{"formula": "half-Heusler ZrRuSb", "xc": "r2SCAN", "mean Bader basin volume (Zr) [Å³]": 15.1, "mean Bader basin volume (Ru) [Å³]": 22.1, "mean Bader basin volume (Sb) [Å³]": 25.8}
{"formula": "CsAlP2TeS6", "sg": "C2", "xc": "r2SCAN+rVV10", "mean Bader basin volume (Cs) [Å³]": 38.9, "mean Bader basin volume (Al) [Å³]": 4.8, "mean Bader basin volume (P) [Å³]": 12.3, "mean Bader basin volume (Te) [Å³]": 33.6, "mean Bader basin volume (S) [Å³]": 31.7}
{"formula": "Zr4CuC2N", "sg": "R-3m, No. 166", "xc": "r2SCAN", "mean Bader basin volume (Zr) [Å³]": 12.5, "mean Bader basin volume (Cu) [Å³]": 21.3, "mean Bader basin volume (C) [Å³]": 14.4, "mean Bader basin volume (N) [Å³]": 13.3}
{"formula": "YbAl2Si2O8", "sg": "P-3c1, No. 165", "xc": "r2SCAN", "mean Bader basin volume (Yb) [Å³]": 15.7, "mean Bader basin volume (Al) [Å³]": 3.5, "mean Bader basin volume (Si) [Å³]": 2.8, "mean Bader basin volume (O) [Å³]": 17.0}
{"formula": "Mg3ZnGa", "sg": "C2/m, No. 12", "xc": "r2SCAN", "mean Bader basin volume (Mg) [Å³]": 7.8, "mean Bader basin volume (Zn) [Å³]": 35.5, "mean Bader basin volume (Ga) [Å³]": 38.8}
{"formula": "Cs3TmBi2S6", "sg": "C2/m, No. 12", "xc": "r2SCAN+rVV10", "mean Bader basin volume (Cs) [Å³]": 35.4, "mean Bader basin volume (Tm) [Å³]": 14.8, "mean Bader basin volume (Bi) [Å³]": 22.3, "mean Bader basin volume (S) [Å³]": 31.0}
{"formula": "MnRuSn4", "sg": "I4/mcm, No. 140", "xc": "r2SCAN", "mean Bader basin volume (Mn) [Å³]": 14.0, "mean Bader basin volume (Ru) [Å³]": 19.5, "mean Bader basin volume (Sn) [Å³]": 22.8}
{"formula": "V6SnSi", "sg": "Pm-3, No. 200", "xc": "r2SCAN", "mean Bader basin volume (V) [Å³]": 12.0, "mean Bader basin volume (Sn) [Å³]": 21.3, "mean Bader basin volume (Si) [Å³]": 18.0}
{"formula": "C9H10BrNO", "sg": "Cc", "xc": "r2SCAN+rVV10", "mean Bader basin volume (C) [Å³]": 9.9, "mean Bader basin volume (H) [Å³]": 6.2, "mean Bader basin volume (O) [Å³]": 16.6, "mean Bader basin volume (N) [Å³]": 14.8, "mean Bader basin volume (Br) [Å³]": 36.4}
{"formula": "K3Sm2HoO6", "sg": "C2/m, No. 12", "xc": "r2SCAN", "mean Bader basin volume (K) [Å³]": 18.9, "mean Bader basin volume (Sm) [Å³]": 15.9, "mean Bader basin volume (Ho) [Å³]": 13.5, "mean Bader basin volume (O) [Å³]": 16.3}
{"formula": "Au3GaSi", "sg": "Cmcm, No. 63", "xc": "r2SCAN", "mean Bader basin volume (Au) [Å³]": 28.7, "mean Bader basin volume (Ga) [Å³]": 15.8, "mean Bader basin volume (Si) [Å³]": 12.3}
{"formula": "L12 Ag3In", "xc": "r2SCAN", "mean Bader basin volume (Ag) [Å³]": 18.3, "mean Bader basin volume (In) [Å³]": 18.4}